Simulation summary

FeCoP [Pnma] by DFT (r2SCAN) -> volume 11 Å³/atom